Simulation summary

La₂Ir₄Ga₃Ge (lanthanum iridium gallium germanide) in P4̄m2 was studied in DFT (r2SCAN) (remark: metallic, and in good metals electrons carry most of the heat), where its Pugh's ratio B/G equals 3.97, its vl equals 4.11 km/s, its transverse wave speed cT equals 1.79 km/s, its vm equals 2.02 km/s, its θD equals 225 K and its minimum lattice thermal conductivity κ_min equals 0.60 W/m·K.